When In1 Mg6 Pt1 (R-3m, No. 166) is calculated with DFT-r2SCAN, the 450 nm reflectance is 72 %, the 550 nm reflectance is 75 %, the 633 nm reflectance is 75 % and the 650 nm reflectance is 76 %.
We ran DFT-r2SCAN on N2 Ru1 Zr4 (Cmcm, No. 63) and found that its 450 nm reflectance is 45 %, its 550 nm reflectance is 49 %, its 633 nm reflectance is 54 % and its 650 nm reflectance is 56 %.
When Pd3 Sc1 Zn2 (Cmmm, No. 65) is calculated with DFT-r2SCAN, the 450 nm reflectance is 49 %, the 550 nm reflectance is 55 %, the 633 nm reflectance is 54 % and the 650 nm reflectance is 54 %.
When Ba2Sn3 (Cmce) is calculated with DFT-r2SCAN, the 450 nm reflectance is 58 %, the 550 nm reflectance is 52 %, the 633 nm reflectance is 54 % and the 650 nm reflectance is 55 %.
When AmPd2 (Fd-3m) is calculated with DFT-r2SCAN, the 450 nm reflectance is 54 %, the 550 nm reflectance is 56 %, the 633 nm reflectance is 56 % and the 650 nm reflectance is 56 %.
We ran DFT-r2SCAN on ordered MgIn0.5Ga2.5 (Pbam, No. 55) and found that its 450 nm reflectance is 86 %, its 550 nm reflectance is 87 %, its 633 nm reflectance is 90 % and its 650 nm reflectance is 90 %.
We ran DFT-r2SCAN on Rh2ZnGe (Fm-3m) and found that its 450 nm reflectance is 48 %, its 550 nm reflectance is 50 %, its 633 nm reflectance is 46 % and its 650 nm reflectance is 46 %.
When Cu3 Te4 (C2/m, No. 12) is calculated with DFT-r2SCAN, the 450 nm reflectance is 41 %, the 550 nm reflectance is 77 %, the 633 nm reflectance is 81 % and the 650 nm reflectance is 81 %.
When Au1 Cu1 Ga1 Mn1 (F-43m, No. 216) is calculated with DFT-r2SCAN, the 450 nm reflectance is 44 %, the 550 nm reflectance is 44 %, the 633 nm reflectance is 59 % and the 650 nm reflectance is 62 %.
We ran DFT-r2SCAN on Nb4SiC2As (P-6m2) and found that its 450 nm reflectance is 48 %, its 550 nm reflectance is 51 %, its 633 nm reflectance is 56 % and its 650 nm reflectance is 58 %.
We ran DFT-r2SCAN on Cu5 Zn4 (I4/mmm, No. 139) and found that its 450 nm reflectance is 55 %, its 550 nm reflectance is 57 %, its 633 nm reflectance is 89 % and its 650 nm reflectance is 91 %.
We ran DFT-r2SCAN on Ni1 Si1 Ta4 (P4/mcc, No. 124) and found that its 450 nm reflectance is 55 %, its 550 nm reflectance is 53 %, its 633 nm reflectance is 55 % and its 650 nm reflectance is 55 %.